With the study of adsorption in HSE06 (starting from r2SCAN's structures), we obtain for the Pt2Ir6B8IBr2(001) surface (space group P-1, no. 2) a DFT-HSE06 adsorption energy of atomic hydrogen of -0.37 eV. Calculations on the Zr2N2Po(0001) surface (space group P63/mmc, no. 194) with the study of adsorption in HSE06 (starting from r2SCAN's structures) yield a DFT-HSE06 adsorption energy of atomic hydrogen of -0.56 eV.